First-principles data

DFT-PBEsol predicts that GeSn8C [R3m] has a unit cell volume (hexagonal axes, 30 atoms) of 890.7 Å³ and a volume per atom of 29.69 Å³.